With MS-B86bl, we obtain for Hf2ZrIr6Pt3 (C2/m) (-0.75% biaxial strain in the (001) plane) an average DOS within approximately ±0.4 eV of the Fermi level of 0.461 states/eV per atom, a strain energy per atom of 3.675 meV/atom and a mean biaxial stress (tension positive) of -5.146 GPa.